DFT results

Si3Ge2Sn (space group P3m1); PET-MAD-S 1.6 (machine-learned potential); cell volume V (Z = 1) 139.1 Å³
ordered Co₂Hf₀.₅Zr₀.₅Ge₂ (space group Cmmm); MACE-MPA-0 (machine-learned potential); cell volume V 292.3 Å³; number of atoms in the cell 20
Ta₇Nb (space group Pmmm); MACE-MPA-0 (machine-learned potential); cell volume V 146.4 Å³; number of formula units Z 1
LiTiNO (space group Pmmn); MACE-MPA-0+D3(BJ) (machine-learned potential); cell volume V (8 atoms) 72.84 Å³
LaCo₂In (space group Pmma); r²SCAN; cell volume V (Z = 2) 161.3 Å³
SnGe₃ (space group I4̄2d); LDA; cell volume V 403.9 Å³; number of formula units Z 4
CaPbTe₂ (space group P4/mmm); revPBE; cell volume V 140.8 Å³; number of atoms in the cell 4
Fe₅Ni₂ (space group C2/m); MACE-MPA-0 (machine-learned potential); cell volume V 163.0 Å³; number of atoms in the cell 14
CdZnS₂ (space group P3m1); GGA-PBE; cell volume V 91.85 Å³; number of formula units Z 1
SnBrCl (space group Amm2); optB86b-vdW; cell volume V (18 atoms) 503.8 Å³
SmHoCl₃ (space group C2/m); r2SCAN+rVV10; cell volume V 519.6 Å³; number of formula units Z 4
ZrSiP₂ (space group Pm); BEEF-vdW; cell volume V 67.83 Å³; number of formula units Z 1; volume per atom 16.96 Å³